Calculated properties

Q: What does DFT-LDA give for Sc2SnP (R-3m, no. 166)?
A: The formation energy per atom is -1.16 eV per atom.

Q: What does PET-OMat-S (machine-learned potential) give for Ga6Al4P8SbAs (Pm, no. 6)?
A: The formation energy per atom is -0.44 eV per atom.

In experiments on BiOCl (P4/nmm), the formation enthalpy is -369 kJ/mol (tetragonal).
Q: What does revPBE+D3 give for tetragonal BiOCl (P4/nmm, no. 129)?
A: The formation energy per atom is -1.37 eV per atom.

Q: What does GGA-PBEsol give for UNiAs2 (P4/nmm, no. 129) (remark: not the ground state)?
A: The formation energy per atom is -0.59 eV per atom.

Task: estimate the r²SCAN result for PdHf2O6 (P-31c, no. 163).
Answer: formation energy per atom -2.58 eV per atom

Task: estimate the r²SCAN result for Ca2GeO4 (Pnma).
Answer: formation energy per atom -2.80 eV per atom

As measured, RuO2 (P42/mnm) has a formation enthalpy of -72.8 kcal/mol (298 K).
Q: What does PET-OMat (a learned potential that was trained on PBE), at its own relaxed structure and not DFT's give for rutile-type RuO2?
A: The formation energy per atom is -1.05 eV per atom.

Q: What does r²SCAN give for SrRh3Ge2 (Imma, no. 74)?
A: The formation energy per atom is -0.76 eV per atom.